At the r²SCAN level, UCuSr₂S₅ (Cmc2₁, orthorhombic) shows an electron effective mass along a of 5.0 m_e and a me* along c of 9.8 m_e.

According to r²SCAN, Sn₂CaBa₃ (Ibam, orthorhombic) has an electron effective mass along a of 0.15 m_e, a me* along c of 0.18 m_e and an electron mass parallel to the b-axis of 1.1 m_e.

At the r²SCAN+rVV10 level, AuNa₆Br₈ (I4/mmm, tetragonal) shows a me* (∥ ab) of 42 m_e.

According to r²SCAN+rVV10, C₁₀H₉Cl₂NO₃ (P1̄, triclinic) has an electron effective mass me* at 12° to [11̄0] of 5.4 m_e, a conduction-band effective mass at 18° from the a axis of 13 m_e and an effective electron mass at 5° to the ab-plane normal of 35 m_e.

According to r²SCAN, KSr3RhO6 (R-3c) has a me* (∥ ab) of 7.5 m_e and a me* along c of 18 m_e.

According to r²SCAN+rVV10, PdKH₂Cl₈ (P1̄, triclinic) has an electron effective mass along a of 2.4 m_e and an electron effective mass at 8° from the normal to the ac plane of 20 m_e.

At the r²SCAN+U level, FeNiAg₂F₇ (Imma, orthorhombic) shows an electron effective mass along a of 3.9 m_e and an electron mass parallel to the b-axis of 28 m_e.

According to r²SCAN+rVV10, SrNaKBr₄ (Imma, orthorhombic) has an electron mass parallel to the b-axis of 0.37 m_e, an electron effective mass along a of 0.40 m_e and a me* along c of 0.49 m_e.

According to r²SCAN, UNa₂O₄ (Pccn, orthorhombic) has a me* along c of 18 m_e and an electron effective mass along a of 22 m_e.

At the r²SCAN+rVV10 level, Hg₂LiNaCl₆ (R3̄, rhombohedral) shows a me* (∥ ab) of 0.51 m_e and a me* along c of 0.77 m_e.

At the r²SCAN level, Sr4SnO6 (R-3c) shows a me* (∥ ab) of 0.38 m_e and a me* along c of 0.37 m_e.

At the r²SCAN level, WBaO₄ (I4₁/amd, tetragonal) shows a me* (∥ ab) of 1.1 m_e and a me* along c of 1.0 m_e.

At the r²SCAN level, Cs3SrMg2H9 (P-3m1) shows a me* (∥ ab) of 0.38 m_e and a me* along c of 0.40 m_e.

At the r²SCAN+rVV10 level, AcCsS₂ (R3̄m, rhombohedral) shows a me* (∥ ab) of 0.53 m_e and a me* along c of 0.58 m_e.

According to r²SCAN+rVV10, SnHF₅ (C2/c, monoclinic) has an electron effective mass at 2° from the c axis of 0.57 m_e, an effective electron mass at 2° to the a* axis of 0.70 m_e and an electron mass parallel to the b-axis of 0.80 m_e.

At the r²SCAN+rVV10 level, BaMnS2 (Pnma) shows an electron mass parallel to the b-axis of 0.45 m_e, a me* along c of 0.86 m_e and an electron effective mass along a of 1.2 m_e.

At the r²SCAN+rVV10 level, OsPr₃I₃ (P2₁/m, monoclinic) shows an electron mass parallel to the b-axis of 0.51 m_e, an effective electron mass at 2° to the a* axis of 2.1 m_e and an electron effective mass at 2° from the c axis of 5.8 m_e.

According to r²SCAN+rVV10, DySm₂Li₃Te₆ (C2/m, monoclinic) has an electron effective mass along a of 0.36 m_e, an electron mass parallel to the b-axis of 0.36 m_e and a me* (⊥ ab) of 0.46 m_e.

According to r²SCAN+rVV10, C₁₄H₈Mn₂N₂O₁₀ (P2₁/c, monoclinic) has an electron mass parallel to the b-axis of 2.2 m_e and an effective electron mass at 18° to the a* axis of 21 m_e.

According to r²SCAN, Zn₂K₄Cs₂O₅ (C2/m, monoclinic) has an electron effective mass me* at 2° to [101̄] of 0.39 m_e, an electron mass parallel to the b-axis of 0.45 m_e and an electron effective mass me* at 3° to [101] of 0.55 m_e.

According to r²SCAN, IrSc₃O₇ (C222₁, orthorhombic) has a me* along c of 2.4 m_e, an electron mass parallel to the b-axis of 2.5 m_e and an electron effective mass along a of 6.2 m_e.

According to r²SCAN+rVV10, LaPbLiSe₃ (P2₁/m, monoclinic) has an electron mass parallel to the b-axis of 0.67 m_e, a conduction-band effective mass at 4° from the a axis of 1.4 m_e and an effective electron mass at 4° to the ab-plane normal of 5.6 m_e.

According to r²SCAN, WGd₂O₆ (P2₁2₁2₁, orthorhombic) has an electron effective mass along a of 4.2 m_e, an electron mass parallel to the b-axis of 20 m_e and a me* along c of 44 m_e.

At the r²SCAN+rVV10 level, RbFrSb₃ (Fmmm, orthorhombic) shows an electron effective mass along a of 0.23 m_e, an electron mass parallel to the b-axis of 2.3 m_e and a me* along c of 2.3 m_e.

According to r²SCAN+rVV10, C₄H₇O₃N (Pc, monoclinic) has an electron mass parallel to the b-axis of 1.6 m_e, an electron effective mass me* at 11° to [101] of 4.3 m_e and an electron effective mass me* at 17° to [101̄] of 6.9 m_e.

At the r²SCAN+rVV10 level, C₉H₉N₃O₅ (P2₁, monoclinic) shows an electron mass parallel to the b-axis of 7.7 m_e, an electron effective mass me* at 17° to [101] of 19 m_e and an electron effective mass me* at 13° to [101̄] of 46 m_e.

According to r²SCAN, Sm₃BO₃S₃ (P1̄, triclinic) has an effective electron mass along a direction 11° from [010] of 0.40 m_e, an effective electron mass at 11° to the a* axis of 0.44 m_e and a me* along c of 14 m_e.

According to r²SCAN+rVV10, SnCsSeS₂ (P1̄, triclinic) has an effective electron mass along a direction 15° from [010] of 0.35 m_e, a conduction-band effective mass at 13° from the a axis of 1.4 m_e and an effective electron mass at 7° to the ab-plane normal of 2.0 m_e.

According to r²SCAN+rVV10, Cs₅S₃ (I4/m, tetragonal) has a me* along c of 0.37 m_e.

At the r²SCAN level, Cu₂Zn(SO₃)₂·2H₂O (P2₁/c, monoclinic) shows an effective electron mass at 15° to the a* axis of 1.1 m_e, an electron mass parallel to the b-axis of 1.2 m_e and an electron effective mass at 15° from the c axis of 1.7 m_e.

According to r²SCAN, IrF₄ (P2₁2₁2₁, orthorhombic) has a me* along c of 4.5 m_e, an electron effective mass along a of 9.6 m_e and an electron mass parallel to the b-axis of 11 m_e.

According to r²SCAN+rVV10, ZrSm₃Rb₃Se₈ (R3̄m, rhombohedral) has a me* (∥ ab) of 0.53 m_e and a me* along c of 1.8 m_e.